DFT results

| Compound | Space group | Theory | Result |
|---|---|---|---|
| N1 O2 | #2 | DFT-LDA | unit cell volume 65.02 Å³; number of atoms in the cell 6 |
| Ga1 S1 Te1 Tl1 | #156 | vdW-DF3-opt1 | volume of the unit cell (8 atoms) 228.1 Å³ |
| C3 N6 Sc2 | #167 | r²SCAN+rVV10 | volume of the unit cell (hexagonal axes, 66 atoms) 879.1 Å³ |
| Cd5 S1 Se4 | #119 | r²SCAN+rVV10 | conventional cell volume 553.7 Å³; number of formula units Z 2; volume per atom 27.69 Å³ |